Calculated properties

| Crystal | Symmetry | Case | Method | Spin magnetic moment in the +2 charge state [Bohr magnetons] | Spin magnetic moment in the +1 charge state [Bohr magnetons] | Spin magnetic moment in the 0 charge state [Bohr magnetons] |
|---|---|---|---|---|---|---|
| beta-Ga2O3 | C2/m | N on O's site next to Ti on Ga's site | HSE06 | 0 | 1 | 0 |